When YAlO3 in R-3c is calculated with r2SCAN, the cell volume (hexagonal axes, Z = 6) is 303.0 Å³ and the volume per atom is 10.10 Å³.

When Li2GeN2 in I4/mmm is calculated with PBEsol, the cell volume is 143.4 Å³ and the number of atoms in the cell is 10.

When Au4InAs in F-43m is calculated with PBE, the cell volume is 487.0 Å³ and the number of atoms in the cell is 24.

We ran r2SCAN on V2SiB2 in P-6m2 and found that its cell volume (5 atoms) is 50.30 Å³ and its volume per atom is 10.06 Å³.

When Ca2Pt4InGe3 in P-4m2 is calculated with r2SCAN, the cell volume (10 atoms) is 194.7 Å³.

When HfZrZnCuSn4 in Pmm2 is calculated with r2SCAN, the cell volume (8 atoms) is 161.8 Å³ and the volume per atom is 20.23 Å³.

When Mg4ZnCdO6 in Pm is calculated with RPBE, the cell volume (Z = 1) is 128.8 Å³.

We ran r2SCAN on Pb3CdSSe3 in Cm and found that its cell volume is 434.0 Å³, its number of formula units Z is 2 and its volume per atom is 27.12 Å³.

We ran LDA on La5LuIn2N2 in I4/mmm and found that its cell volume is 486.3 Å³ and its number of formula units Z is 2.

We ran optB88-vdW on niobium(IV) telluride in R3m and found that its cell volume (hexagonal axes, 9 atoms) is 257.4 Å³.

We ran r2SCAN on Zr3Nb2Ga3 in P6_3/mcm and found that its cell volume (16 atoms) is 302.1 Å³.

When Sr2Cu(PO4)2 in C2/m is calculated with r²SCAN+U, the cell volume (26 atoms) is 369.7 Å³ and the volume per atom is 14.22 Å³.

When YAlF6 in R-3 is calculated with r2SCAN, the cell volume (hexagonal axes) is 351.6 Å³, the number of formula units Z is 3 and the volume per atom is 14.65 Å³.

When hcp Ar in P63/mmc is calculated with r²SCAN+rVV10, the cell volume (2 atoms) is 68.87 Å³.

When TaSn2 in I4/mcm is calculated with PET-OMat-S (machine-learned potential), the cell volume is 274.3 Å³ and the number of atoms in the cell is 12.

We ran HSE06 on ZrPt2Zn in Fm-3m and found that its cell volume is 265.2 Å³, its number of atoms in the cell is 16 and its volume per atom is 16.57 Å³.

When InAl3Sb4 in Cm is calculated with r²SCAN+D4, the cell volume is 488.2 Å³, the number of formula units Z is 2 and the volume per atom is 30.51 Å³.

We ran r²SCAN+D3(BJ) on HfAu5 in Cmmm and found that its cell volume (12 atoms) is 212.9 Å³ and its volume per atom is 17.74 Å³.

We ran PBE on GaAl3N4 in Pmm2 and found that its cell volume is 82.81 Å³ and its number of formula units Z is 1.

We ran LC-ωPBE on KNaLi2Be4P4 in C2/m and found that its cell volume is 385.9 Å³ and its number of formula units Z is 2.

We ran r2SCAN on BaAgSi in P6_3/mmc and found that its cell volume is 168.3 Å³ and its number of formula units Z is 2.

When rhombohedral BaCeO3 in R-3c is calculated with r2SCAN, the cell volume (hexagonal axes, Z = 6) is 514.3 Å³.

When thallium(I) metaphosphate in P2_1 is calculated with r²SCAN+rVV10, the cell volume (10 atoms) is 160.8 Å³ and the volume per atom is 16.08 Å³.

We ran PBEsol on Y3ScAl2N6 in C2/m and found that its cell volume is 291.1 Å³ and its number of formula units Z is 2.

When La3YGe2C in Immm is calculated with r2SCAN, the cell volume (14 atoms) is 385.3 Å³ and the volume per atom is 27.52 Å³.

When Se2O in C2 is calculated with r²SCAN+rVV10, the cell volume is 118.7 Å³, the number of formula units Z is 2 and the volume per atom is 19.79 Å³.

When W5Ag3 in Immm is calculated with r²SCAN+SOC, the cell volume (16 atoms) is 259.6 Å³.

We ran PBE on Ti2Ag in I4/mmm and found that its cell volume is 103.9 Å³, its number of formula units Z is 2 and its volume per atom is 17.32 Å³.

We ran LDA on wurtzite CdSe in P63mc and found that its cell volume (4 atoms) is 108.0 Å³.

We ran LDA on H2Cl3 in Fdd2 and found that its cell volume is 674.1 Å³, its number of atoms in the cell is 40 and its volume per atom is 16.85 Å³.

We ran GFN1-xTB (tight binding) on RuCo2NiSi8 in Cm and found that its cell volume (24 atoms) is 352.9 Å³ and its volume per atom is 14.70 Å³.

When W3HfS4Se4 in P-6m2 is calculated with PBE+D3(BJ), the cell volume (12 atoms) is 233.9 Å³.